Computed values

Compound  Symmetry  Functional  Result
BaSr2Li4  Immm  GGA-PBEsol  volume of the unit cell 519.5 Å³; number of atoms in the cell 14; volume per atom 37.11 Å³
HfIn2O5  Cmcm  MACE-MPA-0+D3(BJ) (machine-learned potential)  cell volume V (Z = 4) 462.7 Å³
Nd2NiPdO5  P41  r2SCAN meta-GGA  conventional cell volume (36 atoms) 468.7 Å³; volume per atom 13.02 Å³
Ga4Rh5Ti  P4/mmm  PET-OMAD-S (machine-learned potential)  unit-cell volume 135.7 Å³; number of atoms in the cell 10; volume per atom 13.57 Å³
TiW2O7  P21  r2SCAN+U+rVV10  cell volume (40 atoms) 450.8 Å³
Co3Sc2Si  P63/mmc  GGA-PBEsol  conventional cell volume 157.0 Å³; number of atoms in the cell 12
Al4Co3Cu  P3m1  r2SCAN+rVV10  conventional cell volume 103.2 Å³; number of atoms in the cell 8
In2GaAlSb4  Pm  MACE-MPA-0 (machine-learned potential)  cell volume 263.3 Å³; number of formula units Z 1
Mo4Nb3  C2/m  GGA-PBEsol  unit cell volume (14 atoms) 225.9 Å³; volume per atom 16.14 Å³
OsO2  P42/mnm  GGA-PBEsol  unit-cell volume 63.12 Å³; number of formula units Z 2; volume per atom 10.52 Å³
N3Sc2Y  P21/m  MACE-MPA-0 (machine-learned potential)  volume of the unit cell 152.0 Å³; number of formula units Z 2
W2HfVS8  Pmm2  vdW-DF-cx  conventional cell volume 219.5 Å³; number of formula units Z 1
Nb5Sb6Ta  Cm  PET-MAD-S 1.6 (machine-learned potential)  volume of the unit cell (24 atoms) 513.1 Å³
BaCuGe2Sn  I4mm  HSE06 hybrid DFT  volume of the conventional unit cell (10 atoms) 233.9 Å³; volume per atom 23.39 Å³
AsCuFeO6Sb  R3  GGA-PBEsol  volume of the conventional unit cell (hexagonal axes) 350.8 Å³; number of atoms in the cell 30
In4Pt  Im-3m  GGA-PBEsol  unit cell volume (10 atoms) 247.3 Å³
Si3Y  I4/mmm  r2SCAN+rVV10  cell volume 561.0 Å³; number of atoms in the cell 32; volume per atom 17.53 Å³
As3Ga4P  I-42m  r2SCAN meta-GGA  unit cell volume 353.2 Å³; number of atoms in the cell 16; volume per atom 22.07 Å³
Br2CoF2K2  C2/m  r2SCAN+U  cell volume 318.2 Å³; number of atoms in the cell 14; volume per atom 22.73 Å³
AlO5Sr2Y  Imma  r2SCAN meta-GGA  volume of the unit cell 536.4 Å³; number of formula units Z 4; volume per atom 14.90 Å³
Ag2BaGa3  P6/mmm  optB88-vdW  cell volume V (6 atoms) 132.3 Å³; volume per atom 22.04 Å³
CsH2P  Cm  r2SCAN+D3(BJ)  volume of the unit cell 174.2 Å³; number of formula units Z 2
In3Pd2  P-3m1  SCAN  volume of the unit cell (Z = 1) 98.27 Å³
C2GaHf4In  P-6m2  r2SCAN meta-GGA  volume of the conventional unit cell (8 atoms) 135.2 Å³